First-principles data

r²SCAN gives LaPt3AuB in P6/mmm an unscreened Drude plasma energy of 4.47 eV, an unscreened plasma energy (minimum over polarisation directions) of 3.94 eV, a lowest bulk plasmon energy of 12.49 eV, a LSPR quality factor −ε′/ε″ (λ = 633 nm) of 0.15, an absorptance averaged over the solar spectrum in the opaque limit of 41 % and a light transmittance τ$_{v}$ of a 10 nm layer of 29 %. r2SCAN+rVV10 gives C$_{15}$H$_{15}$F$_{2}$N$_{3}$O$_{4}$S in P$\bar{1}$ a calculated lowest direct bandgap of 2.19 eV. HSE predicts that Mg2Bi2O7 in C2/m has a lowest zone-center optical phonon frequency (negative if imaginary) of -86.28 cm-1. r²SCAN predicts that Ag$_{2}$Pd$_{3}$O$_{8}$ in C2/m has a silver electric field gradient (V$_{zz}$) of -7.52 ×10²¹ V/m² and a η of the EFG at Ag of 0.03.